CaYPdGa (Amm2) by r²SCAN -> Im ε_inter at ħω = 3 eV 5.7, Im ε_inter at ħω = 5 eV 5.9
Zr8Ge2C3N3 (P-3m1) by r²SCAN -> R(450 nm) 48 %, R(550 nm) 58 %, R(633 nm) 59 %, R(650 nm) 59 %
Ga3 La5 (I4/mcm) by r²SCAN -> shortest Ga–Ga distance 2.61 Å, NN La–Ga separation 3.25 Å
Ga1 Sb3 Ti2 (P-4m2) by r²SCAN -> electric field gradient Vzz at Ti -1.35 ×10²¹ V/m², EFG asymmetry parameter η at the Ti site 0.70, magnitude of the Ti quadrupole coupling constant 8.08 MHz, highest pure quadrupole resonance frequency of titanium 1.64 MHz, electric field gradient Vzz at Ga -7.86 ×10²¹ V/m², EFG asymmetry parameter η at the Ga site 0.00
Al3.5In0.5C3 (R-3m), random alloy by r²SCAN -> V/N 12.1 Å^3/atom
Br12 Na1 V5 (P1) by r²SCAN+U+rVV10 -> effective electron mass in the a direction 7.4 m_e, effective mass of electrons (9° from the normal to the a–c plane) 26 m_e
La2O3(0001) [P-3m1]/Ag3AsS4(010) [Pmn21] heterojunction by r²SCAN+rVV10 with HSE06 band edges -> ΔEv (La2O3 relative to Ag3AsS4) -0.97 eV, ΔEc (La2O3 relative to Ag3AsS4) 2.71 eV
Ag2 O3 (Fdd2) by r²SCAN shifted to the HSE06 gap -> n(0) 3.06, high-frequency dielectric constant 9.35, refractive index n (λ = 589 nm) 3.89, optical birefringence (λ → ∞) 0.433, double refraction for 589 nm light 0.356, photon energy hν at the 1 per micron onset of direct absorption 2.01 eV